DFT results

formula, symmetry, theory, result
CoNiV, Cmcm, DFT (r2SCAN), interband ε2 (3 eV) 26; interband ε2 (5 eV) 8.3
AgAl₄La₂Pd₃, P4̄m2, DFT (r2SCAN), interband ε2 (3 eV) 4.9; interband ε2 (5 eV) 6.0
Po₂ScTl, R3̄m, r2SCAN+rVV10, interband ε2 (3 eV) 21; interband ε2 (5 eV) 6.0
Al₂PdRu, P4/mmm, DFT (r2SCAN), interband ε2 (0.5 eV) 11; interband ε2 (0.75 eV) 9.0; interband ε2 (1 eV) 11; interband ε2 (1.25 eV) 14; interband ε2 (1.5 eV) 18; interband ε2 (2 eV) 16
AuNbPt, Cmcm, DFT (r2SCAN), interband ε2 (3 eV) 16; interband ε2 (5 eV) 12
Ca₃Pd₂Si₄, C2/m, DFT (r2SCAN), interband ε2 (0.5 eV) 48; interband ε2 (0.75 eV) 29; interband ε2 (1 eV) 19; interband ε2 (1.25 eV) 16; interband ε2 (1.5 eV) 13; interband ε2 (2 eV) 11
ScMn4Al8, I4/mmm, DFT (r2SCAN), interband ε2 (0.5 eV) 66; interband ε2 (0.75 eV) 49; interband ε2 (1 eV) 42; interband ε2 (1.25 eV) 34; interband ε2 (1.5 eV) 29; interband ε2 (2 eV) 23
ordered Ta₀.₅Nb₀.₅Mo₃, Amm2, DFT (r2SCAN), interband ε2 (0.5 eV) 86; interband ε2 (0.75 eV) 34; interband ε2 (1 eV) 38; interband ε2 (1.25 eV) 39; interband ε2 (1.5 eV) 34; interband ε2 (2 eV) 29
Ni2AsTe, P-6m2, DFT (r2SCAN), interband ε2 (3 eV) 6.8; interband ε2 (5 eV) 8.4
Sc4Zr3TaN8, R-3m, DFT (r2SCAN), interband ε2 (3 eV) 2.0; interband ε2 (5 eV) 5.2
LaAu2Al, R-3m, DFT (r2SCAN), interband ε2 (0.5 eV) 79; interband ε2 (0.75 eV) 51; interband ε2 (1 eV) 26; interband ε2 (1.25 eV) 16; interband ε2 (1.5 eV) 10; interband ε2 (2 eV) 7.5
Ca₂Cu₃Ga₄Zn, P4̄m2, DFT (r2SCAN), interband ε2 (0.5 eV) 53; interband ε2 (0.75 eV) 39; interband ε2 (1 eV) 25; interband ε2 (1.25 eV) 18; interband ε2 (1.5 eV) 17; interband ε2 (2 eV) 15